Computed values

SCAN gives ordered YScSe₁.₅S₀.₅ (Pm) (remark: doubtful: it includes the strain energy of another functional's geometry) a ΔE_mix vs. R3m YScSe₂ and R3m YScS₂ of -14.82 meV atom⁻¹.